We ran BEEF-vdW on WRuCo2 (P4/mmm) and found that its elastic-constant Debye temperature TD is 487.2 K.